r2SCAN+U+rVV10 run on Mo₂OBr₄ in C2/m finished: density = 5.02 g/cm³, energy above competing phases = 155 meV/atom
r2SCAN run on Na5Li4Ta3S12 in I-42m finished: net moment = 0.0 μB per atom